formula  space group  system  theory  remark  result
PdRb2OSe  Imm2  +3.6% shear strain between [010] and [001]  DFT-HSE06  without LO-TO splitting  highest Γ-point phonon frequency 423 cm⁻¹
germanium nitride  P31c  -  DFT-r2SCAN  -  largest linear electro-optic coefficient 0.54 pm/V; largest EO figure of merit n³r 5.62 pm/V; maximum electro-optic figure of merit n³r/ε (ε along the field) 0.61 pm/V
ZnMn  Fd-3m  -  DFT-r2SCAN  -  density 7.18 g/cm3; decomposition energy ΔE_d (compound minus competing phases) 12 meV per atom; E_coh 2.45 eV/atom; DOS(E_F) 0.46 per eV per atom
InCuMg  I4mm  -  DFT-r2SCAN  -  density of states within about 0.2 eV of the Fermi energy 0.261 states/eV per atom; direction-averaged ω_p 7.367 eV; intraband plasma frequency ω_p (E ∥ ab) 8.591 eV; c-axis Drude plasma frequency 3.900 eV; direction-averaged resistivity scaling figure of merit (ρ_0λ) 11.87 10⁻¹⁶ Ω m²; basal-plane resistivity scaling figure of merit (ρ_0λ) 8.959 10⁻¹⁶ Ω m²
GaInCu2Se4  I-4  -  r2SCAN with spin–orbit coupling  The undoped crystal's own electrons and holes change the coefficient by 10 μV/K or more up to 10¹⁹ per cm³ at 600 K and up to 10²⁰ at 900 K, and the second set's often at heavier doping and lower temperature too. Those values, of which some even have their sign reversed, hang on the gap, and on giving electrons and holes the same relaxation time. r2SCAN usually makes a gap too narrow. HSE06 gives these bands a gap of 1.03 eV  S_a (undoped, 300 K) -388 μV/K; S_a (undoped, 600 K) -186 μV/K; S_a (undoped, 900 K) -127 μV/K; Seebeck coefficient along c at zero doping and T = 300 K -370 μV/K; Seebeck coefficient along c at zero doping and T = 600 K -174 μV/K; Seebeck coefficient along c at zero doping and T = 900 K -114 μV/K
HgBaCsBr5  C2/c  -  r2SCAN+rVV10  -  energy above the convex hull 105 meV per atom; E_coh 2.99 eV/atom; density 4.30 g/cm3; formation energy with SOC -1.593 eV/atom
MgGe2  R-3m  -  DFT-r2SCAN  -  optical absorption per unit volume of a small spherical particle in water between 400 and 700 nm 6.9 μm²/μm³; optical absorption per unit volume of a small spherical particle in water between 700 and 1350 nm 5.4 μm²/μm³
NaLi3N4O12  R32  -  r2SCAN shifted to the HSE06 gap  -  refractive index in the long-wavelength limit 1.64; ε_inf 2.68; refractive index at a wavelength of 589 nm 1.66; static electronic birefringence 0.343; birefringence at 589 nm 0.367; Abbe number 38
ZnGa2SiN4  Pmn21  compare: mixture  BEEF-vdW against the same mixture relaxed again  -  BEEF-vdW decomposition energy ΔE_d (compound minus competing-phase mixture) 2 meV per atom
Be2K2F7  C2/m  -  DFT-HSE06  -  calculated energy gap for one spin direction 9.89 eV
CaRhAs2  Cmcm  -  DFT-r2SCAN  -  ρ × λ (worst axis) 72.8 ×10⁻¹⁶ Ω m²
helvite (Mn4Be3Si3O12S)  -  -  r2SCAN+U and HSE06  -  static dielectric constant κ 6.6